Calculated properties

r2SCAN+D4 predicts that CsCaCO3F (P-6m2) has a unit cell volume (7 atoms) of 112.2 Å³. vdW-DF3-opt2 predicts that Nb5Ga3 (I4/mcm) has a unit cell volume (32 atoms) of 534.7 Å³.